First-principles data

compound	space group	method	result
PdSi/Si(111) interface, with Ir segregation	-	DFT (r2SCAN)	interfacial energy 0.32 J m⁻²
Rh2CoSn	I4/mmm	PET-OMat-S (machine-learned potential)	formation energy per atom -0.2 eV/atom
C10H8N2O8	P21/c	r2SCAN+rVV10	46 component of the elastic stiffness tensor in Voigt notation -7.6 GPa
Nb4CN3	P-6m2	DFT (r2SCAN)	density ρ 8.03 g/cm3; formation energy ΔEcp relative to the most competing phases 89 meV/atom; E_coh per atom 7.04 eV/atom; Fermi-level density of states 0.41 per eV per atom